Simulation summary

BaCd₂N₂ (No. 164) was studied in LDA, where its cell volume (5 atoms) equals 85.02 Å³ and its volume per atom equals 17.00 Å³.

Ti(SO₄)(OH)₂ (No. 2) was studied in r2SCAN, where its cell volume (20 atoms) equals 244.2 Å³.